DFT results

Calculations on ScHf₂Ru₉ (R3̄m) (cell parameters taken from ScHf₂Fe₉) with r²SCAN yield a N(E) within ~0.4 eV of E_F of 1.006 states/eV per atom.
With r²SCAN-L, we obtain for a substitutional Cd impurity at the Mg site (6-fold site) in CaMg₄Rh (Pmma) (on 1 of 16 sublattice sites) a N(E) within ~0.4 eV of E_F of 0.530 states/eV per atom.